Crystal; Symmetry; Theory; Result
La₅Pt₃Cu₂Al₁₅; I4mm; r2SCAN; "Im ε_inter at ħω = 3 eV 14; Im ε_inter at ħω = 5 eV 9.2"
Rb₂CaVF₆; Fm3̄m; r²SCAN+U shifted to the HSE06 gap; "long-wavelength refractive index 1.49; high-frequency dielectric constant ε∞ 2.23; optical constant n at 589 nm 1.50; V-number 78; threshold energy for direct absorption of 1 per micrometer 5.50 eV; calculated excess of the optical onset over the energy gap 2.00 eV"